Calculated properties

Q: What does r2SCAN give for the (21-30) surface of Zr6CuBi2 (P-62m)?
A: The surface energy is 1.51 J/m2.

Task: estimate the r²SCAN with HSE06 band edges result for a Rh-on-Si substitution in α-silicon nitride (6c site (0.08, 0.51, 0)).
Answer: unpaired electrons (charge +1) 0.00, unpaired electrons (charge 0) 1, unpaired electrons (charge -2) 1 and unpaired electrons (charge -3) 0.00

Q: What does PBEsol give for Pt12CoNi2 (I4/m, No. 87)?
A: The density of states within about 0.4 eV of the Fermi level is 1.448 states/eV per atom, the spin polarisation near the Fermi level is -22.34 % and the largest spin moment on one atom is 1.972 μB.

Task: estimate the r2SCAN result for Zr4Fe2In5 (P2/m).
Answer: resistivity times mean free path along worst axis 37.1 ×10⁻¹⁶ Ω m² and spin polarisation of current 20 %

Q: What does r²SCAN+rVV10 give for Pm-3m Ti3AlN(100) with a P63/mmc Ru(10-10) overlayer?
A: The work of separation is 4.64 J/m², the shortest distance across is 2.36 Å and the contact potential is 0.69 eV.

Task: estimate the r2SCAN result for CaMo2Si2C (P4/mmm, No. 123).
Answer: states at the Fermi level per eV per atom of its element (Ca 3d) 0.15, states at the Fermi level per eV per atom of its element (Mo 4d) 0.86, states at the Fermi level per eV per atom of its element (Si 3p) 0.21 and states at the Fermi level per eV per atom of its element (C 2p) 0.15

Task: estimate the r2SCAN result for Ba3Hf2ZrO9 (P-3m1, No. 164) (300 K).
Answer: median free path (heat carriers) 8.2 nm, median speed (heat carriers) 3.1 km/s and median lifetime (heat carriers) 4.5 ps

Q: What does HISS give for Cd2SiO4 (I4/mmm) (on the lattice of Sr2SiO4)?
A: The lowest optical phonon at the zone centre (negative if imaginary) is -61.82 cm⁻¹.

Task: estimate the HISS result for Mg2Pd2Ga (Immm, No. 71) (remark: without LO-TO splitting).
Answer: highest zone-center phonon frequency 286 cm-1

Task: estimate the HSE06 result for Ga on Nb's site in amorphous Nb2O5 (mean over sites) (remark: this method failed its lab check; a learned potential made the glass).
Answer: transition level above valence band (0/-1) 2.47 eV, transition level below conduction band (0/-1) 1.84 eV, transition level above valence band (-1/-2) 1.16 eV, transition level below conduction band (-1/-2) 3.15 eV, transition level above valence band (0/-2) 1.81 eV and transition level below conduction band (0/-2) 2.50 eV

Q: What does r²SCAN+U give for YMnCrO6 (P-31c, No. 163)?
A: The energy above hull is 91 meV/atom and the density is 4.79 g/cm³.

Q: What does r2SCAN give for CaAl (Pbcm, No. 57)?
A: The formation energy is -0.28 eV/atom.

Q: What does HSE06 + spin-orbit coupling give for conduction electrons in BaSr3Sn2 (Pmc21, No. 26)?
A: The Seebeck coefficient at 900 K (doping 1e+18 per cm³) is -267 μV/K, the Seebeck coefficient at 900 K (doping 1e+19 per cm³) is -308 μV/K, the Seebeck coefficient at 900 K (doping 1e+20 per cm³) is -176 μV/K and the Seebeck coefficient at 900 K (doping 1e+21 per cm³) is -89 μV/K.

Task: estimate the r2SCAN result for HfNb4Sb4 (I4/m, No. 87).
Answer: electrons per atom (filled shells, Sb 5p) 3.3 and band centre from the Fermi level (filled shells, Sb 5p) -3.09 eV

Q: What does r2SCAN give for ZnTaO3F (P-1, No. 2)?
A: The electron mass (at 13° from a) is 0.94 m_e, the electron mass (at 17° from b) is 3.6 m_e and the electron mass (at 8° from the normal to the ab plane) is 15 m_e.

Q: What does r²SCAN+rVV10 give for CaGa2Sb2 (P63/mmc, No. 194)?
A: The states at Fermi level with spin-orbit coupling is 0.04 per eV per atom.

Q: What does r2SCAN give for Mg4As2O (I4/mmm)?
A: The bulk over shear modulus is 1.53, the longitudinal sound speed is 6.41 km/s, the transverse sound speed is 3.79 km/s, the mean sound speed is 4.20 km/s, the Debye temperature is 491 K and the minimum lattice thermal conductivity is 1.2 W/(m K).

Q: What does LDA give for ZrSi2 (Cmcm) (remark: doubtful: the k-mesh, or the interpolation on it, may be too coarse)?
A: The density of states within about 0.2 eV of the Fermi level is 0.262 states/eV per atom.

Q: What does r2SCAN give for Cs3B6H12Se4Br (P63mc)?
A: The strongest infrared line is 1049 cm-1, the strongest infrared line's intensity is 1350 km/mol, the total infrared intensity is 6913 km/mol and the highest polar longitudinal frequency is 2550 cm-1.

Task: estimate the r2SCAN result for Sr2GaGe3 (Cm, No. 8).
Answer: bulk modulus 51 GPa

Q: What does r²SCAN+rVV10 give for C12H20N14Ni (P-1, No. 2)?
A: The elastic constant (C44) is 14.7 GPa, the elastic constant (C55) is 12.6 GPa, the elastic constant (C66) is 6.2 GPa, the elastic constant (C14) is -5.7 GPa, the elastic constant (C15) is 14.9 GPa and the elastic constant (C16) is 3.2 GPa.

Task: estimate the PBEsol result for MgAg2SnS4 (P-42m, No. 111).
Answer: volume 23.2 Å³/atom

Q: What does r2SCAN give for Ca4NiSn8 (Pmm2, No. 25)?
A: The colour CIELAB (L*) is 83, the colour CIELAB (a*) is 3, the colour CIELAB (b*) is 8 and the colour CIELAB (C*) is 8.

Task: estimate the r²SCAN + spin-orbit coupling result for electrons in MgZn7O8 (P3m1).
Answer: highest power factor over relaxation time (300 K) 1.9 ×10¹⁰ W/(m K² s), highest power factor over relaxation time (600 K) 5.3 ×10¹⁰ W/(m K² s) and highest power factor over relaxation time (900 K) 9.6 ×10¹⁰ W/(m K² s)